| formula | space group | method | remark | result |
|---|---|---|---|---|
| Ba2TiMnSe6 | P-3m1 | SevenNet-l3i5 (machine-learned potential) | not the ground state | cell volume V 260.5 Å³; number of formula units Z 1 |
| Pd3Zn2Al2 | R-3m | r2SCAN | - | volume of the conventional unit cell (hexagonal axes) 319.3 Å³; number of atoms in the cell 21; volume per atom 15.21 Å³ |
| Ag3Al | Pmmn | MACE-MPA-0 (machine-learned potential) | - | unit cell volume 136.7 Å³; number of atoms in the cell 8 |
| WMoSe4 | Pmma | PBE+D3(BJ) | - | volume of the conventional unit cell 237.8 Å³; number of formula units Z 2 |
| ordered Ba0.5Ca0.5Sb2O6 | P-31m | PBE | - | cell volume V 282.5 Å³; number of atoms in the cell 18 |
| Bi2O2Se | I4/mmm | r²SCAN+D4 | - | cell volume V (Z = 2) 183.8 Å³ |
| Ba4Cd2Sb3P | Cm | PET-MAD-S 1.6 (machine-learned potential) | - | conventional cell volume (20 atoms) 720.8 Å³ |
| C16H22Br6F2N2Si | P-1 | SevenNet-l3i5+D3(BJ) (machine-learned potential) | - | unit cell volume 564.7 Å³; number of formula units Z 1 |
| BaPbHf2O6 | P4/mmm | r²SCAN+rVV10 | - | unit cell volume 142.2 Å³; number of formula units Z 1 |
| SiGe3C4 | P-43m | r2SCAN | - | conventional cell volume 92.93 Å³; number of formula units Z 1; volume per atom 11.62 Å³ |
| Rh5InAl4 | P4/mmm | r²SCAN+SOC | - | cell volume V 138.8 Å³; number of formula units Z 1 |
| Li4Au2InSn | R3m | PBEsol | - | unit cell volume (hexagonal axes, 24 atoms) 398.1 Å³ |
| Co2Ag | I4/mcm | MACE-MPA-0 (machine-learned potential) | - | cell volume (Z = 4) 175.4 Å³ |
| AlPSiS | P3m1 | LDA | - | cell volume (Z = 1) 82.01 Å³ |
| CoFeO2(OH)2 | Pm | r²SCAN+rVV10 | - | volume of the unit cell 60.32 Å³; number of atoms in the cell 8 |
| Ca3Mn2FeGe6 | Immm | PBE | - | cell volume V 874.1 Å³; number of atoms in the cell 48; volume per atom 18.21 Å³ |
| A15 Zr3Au | - | PET-OMAD-S (machine-learned potential) | - | unit cell volume 161.5 Å³; number of formula units Z 2; volume per atom 20.18 Å³ |
| Au2ZnSiSe4 | Pmn21 | r2SCAN | - | cell volume 391.2 Å³; number of formula units Z 2 |
| CsKPbF6 | P3m1 | HISS | - | unit cell volume 169.3 Å³; number of formula units Z 1; volume per atom 18.82 Å³ |
| Zr2RhP | Amm2 | HSE06 | - | volume of the conventional unit cell (Z = 2) 140.1 Å³ |
| Zr8C4ON3 | R-3m | r2SCAN | - | unit cell volume (hexagonal axes) 603.8 Å³; number of atoms in the cell 48; volume per atom 12.58 Å³ |
| Hf3TiTe8 | R-3m | r²SCAN+rVV10 | - | unit cell volume (hexagonal axes) 1112 Å³; number of formula units Z 3 |
| Pb2HgZn3O6 | P3m1 | LDA | - | unit-cell volume 176.4 Å³; number of formula units Z 1 |
| YScNi2Al4 | Amm2 | PBEsol | - | cell volume (16 atoms) 263.0 Å³ |
| ordered Mg0.5Cd0.5Se0.5S0.5 | P3m1 | HSE06 | - | unit cell volume (4 atoms) 103.4 Å³ |
| GdSiBO5 | P21/c | r2SCAN | - | volume of the unit cell (32 atoms) 345.3 Å³ |
| Al2O3 | R3m | AM05 | - | volume of the conventional unit cell (hexagonal axes) 137.6 Å³; number of formula units Z 3 |
| (OF2)(CF4) | Cm | r²SCAN+rVV10 | - | cell volume V (16 atoms) 205.6 Å³; volume per atom 12.85 Å³ |
| calcite-type FeBO3 | R-3c | r²SCAN+D3 | D3 may have made this false | conventional cell volume (hexagonal axes, 30 atoms) 274.2 Å³ |
| HfMoN | P3m1 | PBE | - | cell volume 41.70 Å³; number of formula units Z 1 |
| Ga3Al2InN6 | P31m | RPBE | - | unit cell volume 146.1 Å³; number of formula units Z 1 |
| Be5CdO6 | Cm | PBE+D3(BJ) | - | unit-cell volume (24 atoms) 197.1 Å³; volume per atom 8.211 Å³ |